SnGe3STe3 in Pm by PBEsol -> unit-cell volume 208.1 Å³, number of formula units Z 1
Ga2SnO4Cl2 in C2/m by r²SCAN+rVV10 -> unit-cell volume (Z = 2) 271.6 Å³, volume per atom 15.09 Å³
CsCl-type ScRu by r2SCAN -> unit-cell volume 32.54 Å³, number of formula units Z 1
LaNiSbO6 in P312 by r2SCAN -> unit-cell volume (Z = 1) 116.6 Å³, volume per atom 12.96 Å³
YSc2AlN4 in Cm by PBEsol -> unit-cell volume 182.2 Å³, number of atoms in the cell 16
K2AgAuTe2 in P-6m2 by PBEsol -> unit-cell volume (Z = 1) 184.7 Å³, volume per atom 30.78 Å³
pilsenite (Bi4Te3) in R-3m by SevenNet-0 (machine-learned potential) -> unit-cell volume (hexagonal axes) 754.6 Å³, number of formula units Z 3
LaYRu2Pb2Si2 in P-1 by r2SCAN -> unit-cell volume (16 atoms) 346.9 Å³
Tl2SeS in P4/mbm by HSE06+D3 -> unit-cell volume 414.6 Å³, number of formula units Z 4, volume per atom 25.91 Å³
Hf4PtCd in C2/m by PBE -> unit-cell volume (12 atoms) 248.6 Å³, volume per atom 20.72 Å³
Sr2Mg3Au2 in C2/m by r2SCAN -> unit-cell volume (Z = 2) 368.2 Å³
TiO in P-62m by r2SCAN -> unit-cell volume (Z = 3) 61.50 Å³
Tl2SnCl6 (thallium hexachlorostannate) in I4/mmm by PBEsol -> unit-cell volume (18 atoms) 482.0 Å³
Sn7S2SeTe4 in R3m by r2SCAN -> unit-cell volume (hexagonal axes) 1245 Å³, number of formula units Z 3
cubic BZO by r2SCAN -> unit-cell volume (5 atoms) 74.35 Å³, volume per atom 14.87 Å³
CaAu2Cd in Fm-3m by PBEsol -> unit-cell volume 325.3 Å³, number of formula units Z 4